DFT results

Calculations on Sn3Fe4Ba4Cs2O17 (space group R32) with HSE06 hybrid DFT yield a unit cell volume (hexagonal axes) of 1523 Å³ and a number of formula units Z of 3.

With DFT (PBEsol), we obtain for ZnPtMg (space group Imma) a unit cell volume (12 atoms) of 191.0 Å³.

With r2SCAN+rVV10, we obtain for Ag2BaSeS (space group I4cm) a volume of the conventional unit cell of 537.6 Å³ and a number of formula units Z of 4.

With PET-MAD-S 1.6 (machine-learned potential), we obtain for WHfO5 (space group I4mm) a volume of the unit cell of 267.3 Å³ and a number of atoms in the cell of 14.